Computed values

| Crystal | Symmetry | Theory | Result |
|---|---|---|---|
| SCl4 | I-43m | r2SCAN+D4 | unit cell volume (Z = 8) 1046 Å³ |
| magnesium vanadium oxide (Mg2V2O7) | C2/m | SevenNet-0 (machine-learned potential) | unit cell volume 277.5 Å³; number of atoms in the cell 22 |
| Ca4CSeI2 | C2/m | PBE | unit cell volume 448.7 Å³; number of atoms in the cell 16 |
| rock-salt AlN | - | PBEsol | unit cell volume (8 atoms) 66.17 Å³ |